Computed values

D019 MoIr3
functional: r2SCAN
resistivity temperature coefficient α at 300 K: 0.37 % per K
ρ(77 K): 2.1 micro-ohm cm
electrical resistivity ρ at 300 K of a 8 nm wire oriented along the most favourable of the three axes: 22 micro-ohm cm
current-weighted carrier mean free path ℓ (300 K): 7.3 nm
Drude relaxation time at 300 K: 11 fs
electronic thermal conductivity LσT at 300 K (Wiedemann–Franz): 50 W m-1 K-1

WMoO6 (R3m), +2% uniaxial strain along [0001], other dimensions held
functional: HSE06
computed band gap: 3.56 eV

Ba2 O7 Sn2 Sr1 (I4/mmm)
functional: r2SCAN
band gap pressure coefficient: 77.3 meV/GPa
computed V(dE_g/dV): -9.85 eV
computed a_V (lowest direct gap): -9.75 eV
bulk modulus: 127 GPa

Ir1 La2 Zn1 (Amm2)
functional: r2SCAN
average Bader charge of La: 1.28 e
average Bader charge of Ir: -1.85 e
average Bader charge of Zn: -0.71 e

Cu2 S2 Se1 Si1 (Imm2), electrons
functional: HSE06+SOC
Seebeck coefficient α for a doping density of 1e+18/cm³ at 300 K: -494 uV/K
Seebeck coefficient α for a doping density of 1e+19/cm³ at 300 K: -300 uV/K
Seebeck coefficient α for a doping density of 1e+20/cm³ at 300 K: -131 uV/K
Seebeck coefficient α for a doping density of 1e+21/cm³ at 300 K: -31 uV/K

Ag1 Al1 Se1 Te1 (Cc)
functional: r²SCAN+rVV10
Pugh's ratio B/G: 3.25
longitudinal speed of sound: 3.86 km/s
transverse speed of sound: 1.80 km/s
mean sound velocity v_m: 2.03 km/s
Debye characteristic temperature: 201 K
amorphous limit of the lattice thermal conductivity: 0.46 W m-1 K-1

Ca2 Cd2 K1 Sb3 (Pnma)
functional: r²SCAN+SOC
hole-band spin splitting: 0.00 meV
valence-band spin-splitting constant: 0.00 eV Å
conduction-band spin splitting: 0.00 meV
CB spin-splitting coefficient α: 0.00 eV Å

Ag1 Cd2 Ga1 S4 (Pmn21)
functional: r²SCAN+rVV10
formation energy from the elements: -0.70 eV/atom